DFT results

Co-Au-In compound CoAuIn [P3m1]; HSE06 (remark: another spin order may be lower); magnetic moment 1.83 μB per formula unit
N8Si5Sr2 [Pmn21]; r2SCAN; magnetic moment per formula unit 0.00 μB
Co-Ni-Pt compound CoNi2Pt2 [C2]; SOGGA (remark: another spin order may be lower); net moment 3.85 μB/formula unit
LuZn3Hf3F21 (lutetium zinc hafnium fluoride) [C2/c]; r2SCAN; net magnetic moment 0.00 μB/formula unit
Ca2Si5N8 [Pmn21]; HSE06; total magnetic moment 0.00 μB per formula unit
SrCuCoF7 (strontium copper cobalt fluoride) [C2/c]; r2SCAN; total spin moment 0.00 μB/formula unit
Ag2CuO12P4 [C2/c]; r2SCAN; magnetic moment 1.00 μB/formula unit
YCo2ZnGe2 (yttrium cobalt zinc germanide) [P-3m1]; r2SCAN; total moment μ_tot 0.00 μB per formula unit
NaZnFe2(PO4)3 [P212121]; r2SCAN+U; total spin moment 0.00 μB/formula unit
Mg-Co-Al compound Mg17CoAl11 [Cm]; r2SCAN; net moment per formula unit 0.00 μB
MnTi2O4F3 [Pmmm]; r2SCAN+rVV10; magnetic moment 3.99 μB/formula unit
VCrIr2 [P4/mmm]; r2SCAN; total spin moment per formula unit 0.00 μB
Ni-Cd compound Ni3Cd [I4/mmm]; OFR2 (remark: another spin order may be lower); magnetic moment per formula unit 1.23 μB
Ca3MnCr2O8 (calcium manganese chromium oxide) [P21]; PBE+U (remark: another spin order may be lower); magnetic moment 9.00 μB per formula unit
triclinic niobium trisulfide; vdW-DF3-opt2; total spin moment 0.00 μB/formula unit
Ba3Ru2O9 [Cmcm]; r2SCAN (remark: the magnetic order is undecided); magnetic moment 4.00 μB per formula unit
Pd-Ni compound PdNi [P-6m2]; PBE; net magnetic moment 1.13 μB per formula unit
LiNiO7P2 [C2]; r2SCAN (remark: another spin order may be lower); total spin moment per formula unit 1.00 μB
B2Ba2MgO6 [R-3m]; HSE06; magnetic moment 0.00 μB/formula unit
L10 CoPt; r2SCAN; magnetic moment per formula unit 2.43 μB
LiCuTe (lithium copper telluride) [R-3m]; r2SCAN+D4; net magnetisation per formula unit 0.00 Bohr magnetons
Mg-Rh-Hg compound Mg3Rh2Hg [P4/mmm]; r2SCAN; total spin moment 0.00 μB per formula unit
Fe7O8 (iron oxide) [R-3m]; r2SCAN (remark: another spin order may be lower); magnetic moment 4.54 μB per formula unit
Bi2F3O2Rb [Cmcm]; r2SCAN; magnetic moment 0.00 μB/formula unit